First-principles data

Calculations on Cs4K2Au (I4/mmm) with r2SCAN yield a ΔE_f of -0.07 eV/atom. With r2SCAN, we obtain for Mg9Si5 (R-3c) a ΔE_f of -0.11 eV/atom. Calculations on a neutral hafnium vacancy (next to 1 S and 5 Se) in Hf₃VS₂Se₆ (#8) (36-atom simulation cell, with respect to the elemental phases) with r2SCAN+D3(BJ) yield an E_f of 7.91 eV. With r2SCAN, we obtain for Ca2Pt3Sn (R-3m) a volume-specific absorption cross-section σ_abs/V of a small sphere in H₂O (400–700 nm) of 25 μm²/μm³ and a volume-specific absorption cross-section σ_abs/V of a small sphere in H₂O (700–1350 nm) of 4.5 μm²/μm³. With r2SCAN+rVV10, we obtain for the 189Os Mössbauer spectrum of BaOs2O8 (C2/m) an Os Mössbauer isomer shift with respect to the ¹⁸⁹Ir source of -2.74 mm/s. Calculations on RbGaSn2F8 (P-1) with r2SCAN+rVV10 yield a ΔE_f of -2.74 eV/atom. Calculations on ordered Zr₀.₅Ti₂.₅N₂ (#12) with r2SCAN yield a mass per unit volume of 5.39 g/cm3, an energy above the lowest-energy combination of other phases of 85 meV/atom, a cohesion energy of 6.41 eV/atom and a D(E_F) of 0.50 per eV per atom. With r2SCAN, we obtain for a (100)-oriented surface of K₂SrCu(NO₂)₆ (potassium strontium hexanitrocuprate(II)) (#69) (a half-occupied layer of K₂O₄ termination above N) a direction-averaged surface stress (tensile positive) of 0.1 N/m.